Simulation summary

At the DFT-r2SCAN level, IrIn3 [Pnma] (at 300 K) shows a median free path (heat carriers) of 26 nm, a median speed (heat carriers) of 1.9 km/s and a median lifetime (heat carriers) of 12 ps.
At the r2SCAN with HSE06 band edges level, F on S's site in SrS2 [I4/mcm] (remark: further charges may be stable) shows a zero phonon line (electron capture at charge 0) of 2.04 eV, a relaxation energy (electron capture at charge 0) of 0.67 eV, a mean phonon energy (electron capture at charge 0) of 26 meV, a lower bound on the Huang Rhys factor (electron capture at charge 0) of 25.8, a classical barrier to nonradiative capture (electron capture at charge 0) of 0.71 eV and an emission peak if radiative (electron capture at charge 0) of 1.37 eV.
According to DFT-PBEsol, C11b HfPd₂ (remark: doubtful: it relaxed to a cell whose proportions differ from the given one's by over 8%) has a volume of 16.5 Å³ per atom.
At the r2SCAN + spin-orbit coupling level, electrons in SrZn2P2 [P-3m1] (remark: The undoped crystal's own electrons and holes change the coefficient by 10 μV/K or more up to 10¹⁸ per cm³ at 900 K, and the second set's often at heavier doping and lower temperature too. Those values hang on the gap, and on giving electrons and holes the same relaxation time. r2SCAN usually makes a gap too narrow. HSE06 gives these bands a gap of 1.45 eV) shows a highest power factor over relaxation time (300 K) of 20 ×10¹⁰ W/(m K² s), a highest power factor over relaxation time (600 K) of 60 ×10¹⁰ W/(m K² s) and a highest power factor over relaxation time (900 K) of 100 ×10¹⁰ W/(m K² s).